DFT-r2SCAN predicts that tetragonal NiNa₂H₅ in P4/mmm, no. 123 has a solar absorptance of an opaque sample of 59 %, a hyperbolic spectral bandwidth Δ(ħω) of 2.67 eV and a mean imaginary dielectric constant ε₂ due to interband transitions at wavelengths of 800 to 2500 nm of 0.00.
DFT-r2SCAN gives monoclinic ordered Sn₀.₂Ge₀.₈Se in C2/m, no. 12 a solar absorptance of an opaque sample of 35 %, a luminous transmittance of a 10 nm thick film of 6 %, a hyperbolic spectral bandwidth Δ(ħω) of 0.00 eV and a mean imaginary dielectric constant ε₂ due to interband transitions at wavelengths of 800 to 2500 nm of 25.
r2SCAN+rVV10 predicts that Ba3Zn2Sb4 in C2/m has a solar absorptance of an opaque sample of 63 %, a luminous transmittance of a 10 nm thick film of 29 %, a hyperbolic spectral bandwidth Δ(ħω) of 0.13 eV and a mean imaginary dielectric constant ε₂ due to interband transitions at wavelengths of 800 to 2500 nm of 2.2.
DFT-r2SCAN predicts that monoclinic Mo₂BaH₈ in Cm, no. 8 has a solar absorptance of an opaque sample of 64 %, a luminous transmittance of a 10 nm thick film of 55 %, a hyperbolic spectral bandwidth Δ(ħω) of 0.00 eV and a mean imaginary dielectric constant ε₂ due to interband transitions at wavelengths of 800 to 2500 nm of 10.
DFT-r2SCAN predicts that orthorhombic AuAgSr₄N₂ in Amm2, no. 38 has a solar absorptance of an opaque sample of 59 %, a luminous transmittance of a 10 nm thick film of 39 %, a hyperbolic spectral bandwidth Δ(ħω) of 0.30 eV and a mean imaginary dielectric constant ε₂ due to interband transitions at wavelengths of 800 to 2500 nm of 7.4.
r2SCAN+rVV10 predicts that PaOBrCl in R3m has a solar absorptance of an opaque sample of 78 %, a luminous transmittance of a 10 nm thick film of 97 %, a hyperbolic spectral bandwidth Δ(ħω) of 0.26 eV and a mean imaginary dielectric constant ε₂ due to interband transitions at wavelengths of 800 to 2500 nm of 7.1.
r2SCAN+rVV10 gives La6Sb3AsP2 in C2/m a solar absorptance of an opaque sample of 64 %, a luminous transmittance of a 10 nm thick film of 47 %, a hyperbolic spectral bandwidth Δ(ħω) of 0.00 eV and a mean imaginary dielectric constant ε₂ due to interband transitions at wavelengths of 800 to 2500 nm of 11.
r2SCAN+rVV10 gives tetragonal ordered HgTe₀.₅S₀.₅ in I4̄2d, no. 122 a solar absorptance of an opaque sample of 68 %, a luminous transmittance of a 10 nm thick film of 40 %, a hyperbolic spectral bandwidth Δ(ħω) of 0.00 eV and a mean imaginary dielectric constant ε₂ due to interband transitions at wavelengths of 800 to 2500 nm of 4.0.
DFT-r2SCAN predicts that LaY3P4 in Cmmm has a solar absorptance of an opaque sample of 64 %, a luminous transmittance of a 10 nm thick film of 44 %, a hyperbolic spectral bandwidth Δ(ħω) of 0.00 eV and a mean imaginary dielectric constant ε₂ due to interband transitions at wavelengths of 800 to 2500 nm of 7.6.
r2SCAN+rVV10 gives orthorhombic CdYbBaSb₂ in Cmc2₁, no. 36 a solar absorptance of an opaque sample of 64 %, a luminous transmittance of a 10 nm thick film of 34 %, a hyperbolic spectral bandwidth Δ(ħω) of 0.00 eV and a mean imaginary dielectric constant ε₂ due to interband transitions at wavelengths of 800 to 2500 nm of 4.6.